First-principles data

r2SCAN+rVV10 predicts that monoclinic K2CaHfSe4 (space group P2/m, no. 10) has an energy above hull of 27 meV/atom, a cohesive energy of 4.45 eV/atom, a density of 4.66 g/cm³ and a formation energy with spin-orbit coupling of -1.756 eV/atom. r2SCAN+rVV10 gives orthorhombic Cs2PdBr3Cl (space group Amm2, no. 38) an energy above hull of 20 meV/atom, a cohesive energy of 3.13 eV/atom and a density of 3.90 g/cm³. r2SCAN gives monoclinic CsNp(SO4)2 (space group P21/c, no. 14) an energy above hull of 0.0 meV/atom, a cohesive energy of 5.01 eV/atom, a density of 5.04 g/cm³ and a formation energy with spin-orbit coupling of -2.184 eV/atom. r2SCAN+rVV10 gives Ca2CeThAs4 (space group P2/m) an energy above hull of 1 meV/atom, a cohesive energy of 4.97 eV/atom, a density of 5.83 g/cm³ and a formation energy with spin-orbit coupling of -1.557 eV/atom. r2SCAN gives tetragonal K2NaH2Cl (space group P4/mmm, no. 123) an energy above hull of 62 meV/atom, a cohesive energy of 2.33 eV/atom and a density of 1.81 g/cm³. r2SCAN+U predicts that trigonal Cs2AgNpI6 (space group P-3m1, no. 164) has an energy above hull of 0.0 meV/atom and a density of 5.02 g/cm³. r2SCAN+rVV10 gives triclinic C29H33BNO2P (space group P1, no. 1) an energy above hull of 217 meV/atom, a cohesive energy of 4.87 eV/atom and a density of 1.26 g/cm³. r2SCAN gives NaTiIO6 (space group P-31c) an energy above hull of 23 meV/atom, a cohesive energy of 4.29 eV/atom, a density of 4.19 g/cm³ and a formation energy with spin-orbit coupling of -1.610 eV/atom.